Calculated properties

crystal  space group  method  result
BeZn₃TeS₃  #160  hybrid DFT (HSE06)  cell volume (hexagonal axes, 24 atoms) 491.3 Å³
Ca₂TiSnO₆  #123  PET-OMAD-S (machine-learned potential)  cell volume 121.8 Å³; number of atoms in the cell 10
RhSbTe  Pmn21  AM05  cell volume (6 atoms) 135.3 Å³
IrSi  #198  PET-MAD-S 1.6 (machine-learned potential)  cell volume (8 atoms) 106.7 Å³